DFT results

We ran r²SCAN+rVV10 on HgPdSm in P-62m, hexagonal and found that its volume of the conventional unit cell (Z = 3) is 195.7 Å³ and its volume per atom is 21.74 Å³.

We ran GGA-PBE on Fe2GaNi in P4_2/mmc, tetragonal and found that its volume of the conventional unit cell is 96.48 Å³, its number of formula units Z is 2 and its volume per atom is 12.06 Å³.

We ran r2SCAN meta-GGA on TaRuN in P4/nmm and found that its volume of the conventional unit cell is 71.65 Å³ and its number of atoms in the cell is 6.

When CoFeNi2 in I-4m2, tetragonal is calculated with EAM (force field), the volume of the conventional unit cell is 89.13 Å³ and the number of atoms in the cell is 8.